DFT results

Crystal, Space group, Theory, Result
monoclinic C8H10O8P2U, P2_1/c, r²SCAN+rVV10, zz component of the U electric-field-gradient tensor in its principal axis system 90.5 ×10²¹ V/m²; asymmetry parameter η of the U EFG tensor 0.13; zz component of the P electric-field-gradient tensor in its principal axis system 3.64 ×10²¹ V/m²; asymmetry parameter η of the P EFG tensor 0.87
tetragonal Ag6GaMg, P4/mmm, DFT-r2SCAN, zz component of the Mg electric-field-gradient tensor in its principal axis system -0.33 ×10²¹ V/m²; asymmetry parameter η of the Mg EFG tensor 0.00; Mg NQCC (absolute value) 1.60 MHz; frequency of the uppermost Mg NQR line 0.479 MHz; zz component of the Ga electric-field-gradient tensor in its principal axis system 0.63 ×10²¹ V/m²; asymmetry parameter η of the Ga EFG tensor 0.00
monoclinic AgAlSTe, Cc, r²SCAN+rVV10, zz component of the Ag electric-field-gradient tensor in its principal axis system 4.66 ×10²¹ V/m²; asymmetry parameter η of the Ag EFG tensor 0.42; zz component of the Al electric-field-gradient tensor in its principal axis system -0.57 ×10²¹ V/m²; asymmetry parameter η of the Al EFG tensor 0.53; Al NQCC (absolute value) 2.02 MHz; frequency of the uppermost Al NQR line 0.577 MHz
monoclinic LiO13V6, C2/m, r²SCAN+U, zz component of the Li electric-field-gradient tensor in its principal axis system 0.09 ×10²¹ V/m²; asymmetry parameter η of the Li EFG tensor 0.65; Li NQCC (absolute value) 0.086 MHz; frequency of the uppermost Li NQR line 0.046 MHz
orthorhombic RhScY, Pnma, DFT-r2SCAN, zz component of the Rh electric-field-gradient tensor in its principal axis system -13.3 ×10²¹ V/m²; asymmetry parameter η of the Rh EFG tensor 0.33
K6Ti2O7, P21/c, DFT-r2SCAN, zz component of the Ti electric-field-gradient tensor in its principal axis system 3.24 ×10²¹ V/m²; asymmetry parameter η of the Ti EFG tensor 0.27; Ti NQCC (absolute value) 19.4 MHz; frequency of the uppermost Ti NQR line 4.12 MHz
CaAgScS3, Cmcm, DFT-r2SCAN, zz component of the Sc electric-field-gradient tensor in its principal axis system 2.82 ×10²¹ V/m²; asymmetry parameter η of the Sc EFG tensor 0.05; Sc NQCC (absolute value) 15.0 MHz; frequency of the uppermost Sc NQR line 3.22 MHz
monoclinic BIr2Si2Sr2, C2/m, DFT-r2SCAN, zz component of the B electric-field-gradient tensor in its principal axis system -2.75 ×10²¹ V/m²; asymmetry parameter η of the B EFG tensor 0.16; B NQCC (absolute value) 2.70 MHz; frequency of the uppermost B NQR line 1.35 MHz